Calculated properties

- BeZnSe$_2$ [P1, triclinic]: r2SCAN cell volume V (Z = 2) 158.7 Å³
- Ta$_2$NbSiC$_4$ [P3m1, trigonal]: r2SCAN cell volume V (Z = 1) 105.1 Å³, volume per atom 13.13 Å³
- MnCr6VTe12 [P312]: r2SCAN unit cell volume 518.0 Å³, number of atoms in the cell 20, volume per atom 25.90 Å³
- HfTa$_5$N$_6$ [P$\bar{6}$m2, hexagonal]: r2SCAN unit cell volume 128.8 Å³, number of atoms in the cell 12, volume per atom 10.74 Å³
- SnSi$_7$ [P$\bar{4}$3m, cubic]: PET-MAD-S 1.6 (machine-learned potential) unit-cell volume 174.4 Å³, number of atoms in the cell 8
- Sc2InGaO6 [R3]: PBEsol unit cell volume (hexagonal axes, 30 atoms) 340.6 Å³
- Pb4CdTe5 [Immm]: PET-OMat-S (machine-learned potential) volume of the unit cell (20 atoms) 682.8 Å³
- ScZn2In [P4/mmm]: PBEsol unit cell volume 71.36 Å³, number of atoms in the cell 4
- AgHf$_2$Se$_4$ [P2/m, monoclinic]: r2SCAN+rVV10 volume of the unit cell 1856 Å³, number of atoms in the cell 77
- CdHg$_4$S$_2$Se$_3$ [R3m, rhombohedral]: PBEsol cell volume V (hexagonal axes) 818.4 Å³, number of atoms in the cell 30, volume per atom 27.28 Å³
- CaMg$_3$Ni$_2$H$_8$ [P2$_1$, monoclinic]: r2SCAN unit-cell volume 284.5 Å³, number of formula units Z 2
- GeCO$_4$ [F$\bar{4}$3m, cubic]: PBE unit-cell volume 367.0 Å³, number of formula units Z 4
- CsRbSrH4 [Cmcm]: SCAN+rVV10 conventional cell volume 690.1 Å³, number of atoms in the cell 28, volume per atom 24.65 Å³
- BaNiP [Cmce]: r2SCAN unit-cell volume 539.5 Å³, number of atoms in the cell 24, volume per atom 22.48 Å³
- HfMoSi4C6 [Pmm2]: HSE06 volume of the conventional unit cell (Z = 1) 138.4 Å³, volume per atom 11.53 Å³
- Ti5Bi [P21/m]: r2SCAN+rVV10 cell volume V 219.8 Å³, number of atoms in the cell 12